First-principles data

We ran HSE06 on Cu2GaZn3 (P-4m2) and found that its lowest zone-center optical phonon frequency (negative if imaginary) is 81.56 cm^-1.
We ran SevenNet-l3i5+D3(BJ) (machine-learned potential) on TlCl2Br (Cm) and found that its lowest zone-center optical phonon frequency (negative if imaginary) is 25.47 cm^-1.
We ran r2SCAN on Pb2Si (I-4m2) and found that its lowest zone-center optical phonon frequency (negative if imaginary) is 14.55 cm^-1.
When TiNH (F-43m) (at the lattice parameters of ZrNH) is calculated with PBEsol, the lowest zone-center optical phonon frequency (negative if imaginary) is -336.2 cm^-1.
We ran BEEF-vdW on Ti2RuCu (Fm-3m) and found that its lowest zone-center optical phonon frequency (negative if imaginary) is 140.3 cm^-1.
We ran PET-OMat-S (machine-learned potential) on Ca3PdNi (P21/m) and found that its lowest zone-center optical phonon frequency (negative if imaginary) is 55.00 cm^-1.
When PdGeF6 (R-3m) is calculated with PBEsol, the lowest zone-center optical phonon frequency (negative if imaginary) is -34.17 cm^-1.
We ran PBEsol on Nb4AuAlC2 (P-6m2) and found that its lowest zone-center optical phonon frequency (negative if imaginary) is 72.79 cm^-1, its phonon-induced electrical resistivity parallel to the basal plane at 300 K is 17.63 μΩ·cm, its phonon resistivity ρph parallel to c at T = 300 K is 78.16 μΩ·cm, its dimensionless electron–phonon coupling λel-ph is 0.300 and its electron mean free path (EMFP) at 300 K is 7.788 nm.
We ran HSE06 on ordered Ca4NBiTe0.5Se0.5 (Amm2) and found that its lowest zone-center optical phonon frequency (negative if imaginary) is 43.41 cm^-1.
When B8 AlAs (+2% uniaxial deformation along [0001], cell otherwise fixed) is calculated with GFN1-xTB (tight binding) (remark: doubtful: it relaxed to a cell whose proportions differ from the given one's by over 8%), the lowest zone-center optical phonon frequency (negative if imaginary) is 105.6 cm^-1.
We ran PBEsol on Ca2Zn3Se3TeS (Cm) and found that its lowest zone-center optical phonon frequency (negative if imaginary) is 46.00 cm^-1.
We ran MACE-MPA-0 (machine-learned potential) on CaCo2SiSn (I4mm) and found that its lowest zone-center optical phonon frequency (negative if imaginary) is 127.2 cm^-1.
We ran PET-MAD-S 1.6 (machine-learned potential) on MgPbZnSnTe4 (P2/m) (on the lattice of MgPbCdSnTe4) and found that its lowest zone-center optical phonon frequency (negative if imaginary) is -53.34 cm^-1.
When ordered BiSbS0.5Se0.5Te2 (Cm) (under uniaxial strain of +2% in the [001] direction) is calculated with r2SCAN+D3(BJ), the lowest zone-center optical phonon frequency (negative if imaginary) is 36.21 cm^-1.
When ordered Hg0.125Zn0.875S0.875Se0.125 (P3m1) is calculated with r2SCAN, the lowest zone-center optical phonon frequency (negative if imaginary) is 18.72 cm^-1.
When NiAg2Sn2 (P-6m2) (at the lattice parameters of NiCu2Sn2) is calculated with PET-OMat-S (machine-learned potential), the lowest zone-center optical phonon frequency (negative if imaginary) is 92.60 cm^-1.
We ran MACE-MPA-0 (machine-learned potential) on Li2Sr2PAs (P-6m2) and found that its lowest zone-center optical phonon frequency (negative if imaginary) is 82.68 cm^-1.
We ran PET-OMat-S (machine-learned potential) on NbWSiC3 (P3m1) (+1.6% biaxial strain in (10-10), no Poisson relaxation) and found that its lowest zone-center optical phonon frequency (negative if imaginary) is 59.79 cm^-1.
When AgTeF6 (Fm-3m) (+1.6% biaxial strain in the (111) plane) is calculated with r2SCAN, the lowest zone-center optical phonon frequency (negative if imaginary) is 30.64 cm^-1.
We ran HSE06 on MoRu (Pmma) and found that its lowest zone-center optical phonon frequency (negative if imaginary) is -62.44 cm^-1.
We ran PBEsol on Ni2SiO4 (Fd-3m) (biaxial ε∥ = +1.5%, (111) plane) and found that its lowest zone-center optical phonon frequency (negative if imaginary) is 157.4 cm^-1.
We ran MACE-MPA-0 (machine-learned potential) on ordered TiMoGe0.5Si0.5 (P4mm) and found that its lowest zone-center optical phonon frequency (negative if imaginary) is 115.5 cm^-1.
We ran PET-OMat-S (machine-learned potential) on Ti2ZrNi4Sb4 (I-42m) (sheared by +1.5% between the [100] and [001] axes) and found that its lowest zone-center optical phonon frequency (negative if imaginary) is 94.52 cm^-1.
We ran PBEsol on Mg2CaBN3 (P6_3/mmc) (biaxial ε∥ = -0.5%, (0001) plane) and found that its lowest zone-center optical phonon frequency (negative if imaginary) is 44.69 cm^-1.
We ran PET-OMAD-S (machine-learned potential) on V2Al3 (C2/m) (under uniaxial strain of -1% in the [001] direction) and found that its lowest zone-center optical phonon frequency (negative if imaginary) is 208.4 cm^-1.
We ran PET-MAD-S 1.6+D3(BJ) (machine-learned potential) on stannite-type Cu2HgSiTe4 (biaxial ε∥ = +1%, (110) plane) and found that its lowest zone-center optical phonon frequency (negative if imaginary) is 37.99 cm^-1.
When Y5In (P4/mmm) is calculated with r2SCAN, the lowest zone-center optical phonon frequency (negative if imaginary) is 59.03 cm^-1.
We ran SevenNet-l3i5 (machine-learned potential) on CoPt2Ni (P2/m) (biaxial ε∥ = +1.2%, (001) plane) and found that its lowest zone-center optical phonon frequency (negative if imaginary) is 41.82 cm^-1.
When CoPtMn (Imm2) is calculated with PBEsol (remark: doubtful), the lowest zone-center optical phonon frequency (negative if imaginary) is 153.4 cm^-1.
We ran r2SCAN+D3(BJ) on BaSr4N2Se2 (C2/m) (at the lattice parameters of BaSr4N2S2) and found that its lowest zone-center optical phonon frequency (negative if imaginary) is 36.66 cm^-1.
When Mg2PtCu (Fm-3m) is calculated with PET-MAD-S 1.6 (machine-learned potential), the lowest zone-center optical phonon frequency (negative if imaginary) is 100.8 cm^-1.
We ran r2SCAN on TaPt (Cmcm) and found that its lowest zone-center optical phonon frequency (negative if imaginary) is 82.82 cm^-1.